First-principles data

LiCuZnHfS$_{4}$ (P222), uniaxial [010] strain of -2% / DFT-PBEsol (remark: doubtful) / hole effective mass (harmonic mean over directions) 1.422 m_e
Sc6TaVO2 (Fm-3m) / HSE12s / V/N 17.5 A^3/atom
Sr$_{3}$Al$_{3}$Ge$_{2}$SbO$_{14}$ (P321), free carriers (electrons) / r²SCAN+SOC / thermopower S with 1e+18 carriers/cm³ at 600 K -478 uV/K / thermopower S with 1e+19 carriers/cm³ at 600 K -283 uV/K / thermopower S with 1e+20 carriers/cm³ at 600 K -114 uV/K
pyrochlore Y$_{2}$Ti$_{2}$O$_{7}$, He$_{i}$ / DFT-r2SCAN / binding energy E$_{b}$ of one inserted He atom -1.28 eV / partial atomic volume of a single added He atom 4.6 Å^3 / change in the cell's net magnetic moment due to a single helium interstitial 0.00 μ_B
Cd2MgSeTe2 (P3m1) / PET-OMAD-S (machine-learned potential) / bulk modulus B$_{0}$ 41 GPa
Eu$_{3}$TaO$_{6}$ (R-3) / DFT-r2SCAN / Eu 5d electron count per atom (filled states) 0.9 / europium 5d band centre (filled states only, Fermi level at zero) -5.11 eV / Eu 4f electron count per atom (filled states) 6.6 / europium 4f band centre (filled states only, Fermi level at zero) -0.49 eV / Ta 5d electron count per atom (filled states) 2.3 / tantalum 5d band centre (filled states only, Fermi level at zero) -6.23 eV
Ca$_{2}$LaPt$_{2}$ (P2$_{1}$/m) / DFT-r2SCAN (remark: metallic, and in good metals electrons carry most of the heat) / B/G 2.59 / longitudinal wave speed c$_{L}$ 3.34 km/s / shear sound velocity 1.69 km/s / average elastic wave velocity v$_{m}$ 1.89 km/s / Debye characteristic temperature 186 K / minimal lattice thermal conductivity (k$_{min}$) 0.41 W/m-K
SrZrPt$_{2}$Zn$_{2}$ (P-3m1) / DFT-r2SCAN / N_4d(E$_{F}$) of Sr in states/(eV·Sr atom) 0.55 / N_4d(E$_{F}$) of Zr in states/(eV·Zr atom) 1.19 / N_5d(E$_{F}$) of Pt in states/(eV·Pt atom) 0.23 / N_3d(E$_{F}$) of Zn in states/(eV·Zn atom) 0.010
tetragonal GaAsS4 (I-4, No. 82) / DFT-HSE06 (remark: doubtful: it includes the strain energy of another functional's geometry) / heat of formation -0.34 eV atom⁻¹
VMo$_{2}$ (P-3m1) / DFT-PBEsol / density of electronic states g(E) within roughly 0.2 eV on either side of the Fermi level 0.565 states/eV per atom / average v$_{F}$ 6.338 10⁵ m/s / energy relative to the I4/mmm phase 12.70 meV per atom
Ba$_{7}$Pd(BO$_{3}$)$_{6}$ (R-3) / DFT-r2SCAN / vibrational free energy at 50 K 83 meV per atom / vibrational free energy at 100 K 80 meV per atom / vibrational free energy at 200 K 69 meV per atom / vibrational free energy at 298 K 50 meV per atom / vibrational free energy at 600 K -40 meV per atom / vibrational free energy at 1000 K -212 meV per atom
C$_{25}$H$_{20}$N$_{2}$O$_{8}$ (P1) / DFT-HSE06 / calculated direct band gap 2.65 eV / calculated E$_{gap}$ with SO coupling 2.65 eV